Computed values

r2SCAN gives zinc-blende BP (F-43m) a cell volume of 93.36 Å³, a number of formula units Z of 4 and a volume per atom of 11.67 Å³. PBEsol predicts that Ta2S5 (C2/c) has a cell volume (28 atoms) of 573.2 Å³. r2SCAN+rVV10 gives monoclinic Bi<sub>4</sub>As<sub>3</sub>Se (Pm) a cell volume (Z = 1) of 221.7 Å³. r2SCAN+rVV10 gives monoclinic Rb<sub>2</sub>BeSiTe<sub>2</sub>Se<sub>2</sub> (Cc) a cell volume (Z = 8) of 1972 Å³. r2SCAN gives cubic MoAu<sub>2</sub> (Fd-3m) a cell volume (Z = 8) of 418.9 Å³. PBEsol gives tetragonal CsInS<sub>2</sub> (I-4m2) a cell volume (8 atoms) of 228.0 Å³ and a volume per atom of 28.51 Å³. r2SCAN gives orthorhombic MgMnS<sub>2</sub> (P222<sub>1</sub>) a cell volume of 280.0 Å³, a number of formula units Z of 4 and a volume per atom of 17.50 Å³. PBEsol predicts that Co2MoSi3 (R3m) has a cell volume (hexagonal axes, Z = 3) of 237.6 Å³. PBEsol gives cubic Li<sub>3</sub>AsSe<sub>4</sub> (P-43m) a cell volume (Z = 1) of 187.9 Å³. PBE gives cubic BaPbZrSnO<sub>6</sub> (F-43m) a cell volume (40 atoms) of 584.9 Å³. PBEsol gives SrPbCl4 (P4/mmm) a cell volume of 165.3 Å³ and a number of atoms in the cell of 6. PET-OMAD-S (machine-learned potential) predicts that indium gallium aluminum phosphide (InGaAl2P4) (P-42m, No. 111) has a cell volume (8 atoms) of 172.1 Å³.